Calculated properties

With PBEsol, we obtain for Li8SiO6 (P63cm, no. 185) a conventional cell volume of 268.0 Å³ and a number of atoms in the cell of 30.
Calculations on Pd5Ge2Si3 (P4/mmm, no. 123) with r2SCAN+rVV10 yield a conventional cell volume of 147.5 Å³, a number of formula units Z of 1 and a volume per atom of 14.75 Å³.
Calculations on HgCdSSe (P3m1, no. 156) with PET-OMAD-S (machine-learned potential) yield a conventional cell volume of 213.7 Å³ and a number of formula units Z of 2.
Calculations on B3 MgO with WC yield a conventional cell volume (8 atoms) of 97.69 Å³ and a volume per atom of 12.21 Å³.
With PBEsol, we obtain for Mg4SeTe3 (Pmn21, no. 31) a conventional cell volume of 502.6 Å³, a number of formula units Z of 2 and a volume per atom of 31.41 Å³.
Calculations on wurtzite ZnSe (P63mc, no. 186) with PET-MAD-S 1.6 (machine-learned potential) yield a conventional cell volume (Z = 2) of 91.14 Å³.
With GFN1-xTB (tight binding), we obtain for NbTi5N6 (P-3m1, no. 164) a conventional cell volume (12 atoms) of 102.5 Å³.
With r2SCAN+rVV10, we obtain for La4AsO2 (C2/m) a conventional cell volume (84 atoms) of 2149 Å³.
Calculations on WPb2ZnO5 (P3m1, no. 156) with rev-vdW-DF2 yield a conventional cell volume of 137.7 Å³ and a number of formula units Z of 1.
With PET-OMat-S (machine-learned potential), we obtain for Ni2Sn3 (P-3m1, no. 164) a conventional cell volume (Z = 1) of 97.26 Å³.
Calculations on MgFeRh4Al2 (P4/mmm) with r²SCAN yield a conventional cell volume of 108.1 Å³, a number of atoms in the cell of 8 and a volume per atom of 13.51 Å³.
With r²SCAN, we obtain for CuNi2La6 (Immm, no. 71) a conventional cell volume (36 atoms) of 1007 Å³.